Simulation summary

[LDA] paraelectric LiTaO3: volume of the conventional unit cell (hexagonal axes) = 308.7 Å³, number of formula units Z = 6